First-principles data

When Li$_{2}$CdGeO$_{4}$ (I-42m, No. 121) is calculated with DFT (r2SCAN), the unit cell volume is 183.4 Å³ and the number of formula units Z is 2.
When H$_{4}$Hg$_{2}$N$_{2}$BrCl (Pmm2, No. 25) is calculated with DFT (LDA), the unit cell volume is 144.6 Å³, the number of formula units Z is 1 and the volume per atom is 14.46 Å³.
When SrCaTi2O6 (P4/mmm) is calculated with PW91, the cell volume V is 119.6 Å³ and the number of atoms in the cell is 10.
We ran DFT (r2SCAN) on KPt$_{4}$CdSi$_{2}$ (I-42m, No. 121) and found that its cell volume V (16 atoms) is 391.7 Å³ and its volume per atom is 24.48 Å³.
When Gd$_{2}$NBr$_{3}$ (P-1, No. 2) is calculated with DFT (r2SCAN), the volume of the unit cell is 653.0 Å³ and the number of atoms in the cell is 24.
When SrCa$_{2}$NSb (P4/mmm, No. 123) is calculated with r²SCAN+D3(BJ)-ATM, the conventional cell volume (5 atoms) is 121.0 Å³.
We ran DFT-PBEsol on K$_{2}$TlAgH$_{4}$ (Imm2, No. 44) and found that its conventional cell volume (Z = 2) is 283.3 Å³ and its volume per atom is 17.71 Å³.
When Ti$_{2}$CuAg$_{3}$ (P-6m2, No. 187) is calculated with DFT (r2SCAN), the unit-cell volume is 95.81 Å³ and the number of atoms in the cell is 6.
When ScGe (P2$_{1}$/m, No. 11) is calculated with r²SCAN+SOC, the volume of the unit cell (4 atoms) is 76.22 Å³.
We ran DFT-PBEsol on Au$_{4}$Al$_{3}$ (I4/mmm, No. 139) and found that its cell volume V (14 atoms) is 227.3 Å³.
We ran PBE+D3(BJ) on SbVSe$_{2}$Te$_{2}$ (P2/m, No. 10) and found that its volume of the conventional unit cell (6 atoms) is 152.4 Å³.
When MgBe$_{3}$P$_{2}$N$_{6}$ (P1, No. 1) is calculated with DFT-PBEsol, the unit cell volume is 102.2 Å³ and the number of atoms in the cell is 12.